crystal	symmetry	system	theory	result
monoclinic silicon pyrophosphate	-	-	r2SCAN	electron mass parallel to the b-axis 0.51 m0; electron effective mass along a direction 5° from the reciprocal axis c* 0.54 m0; electron effective mass at 5° from the a axis 0.56 m0
NaAt·2H2O	#2	-	r2SCAN+rVV10 shifted to the HSE06 gap	refractive index n (λ → ∞) 1.72; high-frequency dielectric constant ε_∞ 2.97; n at 589 nm 1.77; long-wavelength Δn 0.036; Δn at 589 nm 0.043; V-number 23
Cd4Zn7CoMo12O48	#5	-	r2SCAN+U	bulk modulus B_0 14 GPa
BaCu2Zn	#160	-	r2SCAN	mean Ba Bader volume 30.7 Å^3; mean Cu Bader volume 19.6 Å^3; mean Zn Bader volume 19.6 Å^3
C4H6AgN3O3S	#2	-	r2SCAN+rVV10	mean Ag Bader volume 21.3 Å^3; mean C Bader volume 8.9 Å^3; mean O Bader volume 14.6 Å^3; mean N Bader volume 9.8 Å^3; mean H Bader volume 5.4 Å^3; mean S Bader volume 23.4 Å^3
KNiRuBr6	#149	-	HSE06	max. abs. magnetic moment per Ni atom (within atomic spheres) 1.65 μB; max. abs. magnetic moment per Ru atom (within atomic spheres) 0.78 μB
rock salt magnesium oxide	-	Pd interstitial migration, net charge 0	HSE06	ΔE_m for 3D migration 0.34 eV
Ag2HgSnSe2S2	#5	n-type conduction	HSE06 with spin–orbit coupling	thermopower S with 1e+18 carriers/cm³ at 900 K -346 μV/K; thermopower S with 1e+19 carriers/cm³ at 900 K -188 μV/K; thermopower S with 1e+20 carriers/cm³ at 900 K -71 μV/K